## MgHfIrTl (F-43m)
PET-OMAD-S (machine-learned potential) results
unit-cell volume: 286.2 Å³
number of atoms in the cell: 16

## TiNi6Ga (P4/mmm)
PBEsol results
unit cell volume: 88.83 Å³
number of atoms in the cell: 8
volume per atom: 11.10 Å³

## CoTe2 (Pbcn)
r2SCAN results
volume of the conventional unit cell: 267.4 Å³
number of atoms in the cell: 12
volume per atom: 22.28 Å³

## TaSbO5 (Cc)
MACE-MPA-0 (machine-learned potential) results
cell volume V (28 atoms): 342.1 Å³

## MnIrPtAl (I-4m2)
r2SCAN results
cell volume (Z = 2): 113.0 Å³

## NiP (Fm-3m)
r2SCAN results
cell volume V: 1017 Å³
number of formula units Z: 32

## Y2Ni2Ga (Immm)
r2SCAN results
unit-cell volume (Z = 2): 183.7 Å³
volume per atom: 18.37 Å³

## GdPd7Be (F-43m)
r2SCAN results
unit-cell volume: 558.0 Å³
number of atoms in the cell: 36

## Ti2TaZn (P4/mmm)
r2SCAN results
unit cell volume: 66.07 Å³
number of atoms in the cell: 4

## Cu3WO5 (Aem2)
r²SCAN+U results
unit cell volume (Z = 4): 478.1 Å³

## Ca16Si7PoO32 (Pm)
PBE0 results
unit cell volume: 785.7 Å³
number of atoms in the cell: 56

## Sc3Hf11C13 (P2/m)
r2SCAN results
unit cell volume (54 atoms): 711.2 Å³
volume per atom: 13.17 Å³